* LiVN2 in Pna21: HSE calculated lowest direct bandgap 2.68 eV
* MgFe2O4 in Cmcm: HSE calculated lowest direct bandgap 2.66 eV
* Ba<sub>3</sub>SnCl<sub>8</sub> in I4/mmm, tetragonal: HSE calculated lowest direct bandgap 5.04 eV, calculated SOC-corrected band gap 4.64 eV, calculated lowest direct energy gap with spin–orbit effects 4.92 eV
* Ba<sub>5</sub>Sr<sub>2</sub>Nb<sub>3</sub>O<sub>15</sub> in I4, tetragonal: HSE calculated lowest direct bandgap 0.20 eV
* Be2SnSiAs4 in I-4: HSE calculated lowest direct bandgap 1.69 eV, calculated SOC-corrected band gap 1.20 eV, calculated lowest direct energy gap with spin–orbit effects 1.57 eV
* åkermanite-type Sr<sub>2</sub>CoSi<sub>2</sub>O<sub>7</sub>: r²SCAN+U calculated lowest direct bandgap 3.76 eV
* TiGeTe6 in C2/m: HSE calculated lowest direct bandgap 0.76 eV, calculated SOC-corrected band gap 0.48 eV
* K<sub>2</sub>SrThS<sub>4</sub> in P2/m, monoclinic: HSE calculated lowest direct bandgap 3.26 eV, calculated SOC-corrected band gap 3.24 eV, calculated lowest direct energy gap with spin–orbit effects 3.24 eV